Simulation summary

| compound | symmetry | functional | remark | result |
|---|---|---|---|---|
| EuNiGe3 | I4mm | MACE-MPA-0 (machine-learned potential) | - | unit cell volume 190.5 Å³; number of formula units Z 2 |
| NbFe2Pt | P4/mmm | PET-OMat-S (machine-learned potential) | - | unit-cell volume 55.83 Å³; number of atoms in the cell 4 |
| MnCoSe2 | P-4m2 | rVV10 | doubtful | cell volume (Z = 1) 79.03 Å³ |
| VRh2Sn | I4/mmm | DFT (PBEsol) | - | unit cell volume 118.5 Å³; number of atoms in the cell 8; volume per atom 14.81 Å³ |
| Ta15SnGeC14 | P-3m1 | r2SCAN meta-GGA | - | cell volume V (62 atoms) 750.2 Å³ |
| Sb2Se2ICl | C2/m | DFT-LDA | - | unit cell volume 691.3 Å³; number of atoms in the cell 24 |
| Pb3Si2O7 | R-3c | DFT (PBEsol) | - | unit cell volume (hexagonal axes, Z = 18) 3436 Å³; volume per atom 15.91 Å³ |
| In3GaAsP3 | R3m | r2SCAN meta-GGA | - | unit-cell volume (hexagonal axes) 600.7 Å³; number of formula units Z 3; volume per atom 25.03 Å³ |
| K2Na3IO6 | C2/m | r2SCAN+rVV10 | - | unit-cell volume (24 atoms) 330.5 Å³; volume per atom 13.77 Å³ |
| Au3Bi5Sb | P31m | r2SCAN+rVV10 | - | volume of the unit cell 246.6 Å³; number of formula units Z 1 |
| NaSrTlCl6 | P312 | MACE-MPA-0 (machine-learned potential) | - | volume of the unit cell 279.1 Å³; number of formula units Z 1 |
| Dy2Ru2GaSi3 | P21/m | DFT (PBEsol) | - | conventional cell volume 279.5 Å³; number of formula units Z 2; volume per atom 17.47 Å³ |
| Ba3Nb2Tc2O12 | Amm2 | r2SCAN meta-GGA | - | volume of the unit cell 520.6 Å³; number of formula units Z 2 |
| BaZnF5 | C2/c | r2SCAN meta-GGA | - | volume of the conventional unit cell (28 atoms) 495.5 Å³ |
| Sr2H3NO6 | P-62m | PBE+D3(BJ) | - | cell volume V 135.2 Å³; number of formula units Z 1 |
| PrNi2B2C | I4/mmm | r2SCAN meta-GGA | - | unit cell volume 136.9 Å³; number of formula units Z 2 |
| Nb7Cr | I4/mmm | HSE06 hybrid DFT | - | unit cell volume 272.1 Å³; number of formula units Z 2 |
| TlCuZn2As2S6 | I222 | r2SCAN meta-GGA | - | unit-cell volume (48 atoms) 1056 Å³ |
| Ca2Mn2N3 | C2/m | r2SCAN meta-GGA | - | unit cell volume (Z = 2) 186.2 Å³; volume per atom 13.30 Å³ |
| TaCo2Ga | I4/mmm | HSE06 hybrid DFT | - | conventional cell volume 104.6 Å³; number of atoms in the cell 8 |
| GaTeI | P2_1/c | r2SCAN+D4 | - | unit cell volume (Z = 4) 427.8 Å³ |
| Ga2Al2B3Sb7 | R3m | DFT (PBEsol) | - | unit cell volume (hexagonal axes, Z = 3) 1008 Å³; volume per atom 23.99 Å³ |
| Li4FeP2 | Immm | DFT (PBEsol) | - | unit-cell volume 287.8 Å³; number of atoms in the cell 14 |
| K3Na3VBr8 | R-3m | r2SCAN+U+rVV10 | - | unit cell volume (hexagonal axes) 1389 Å³; number of formula units Z 3 |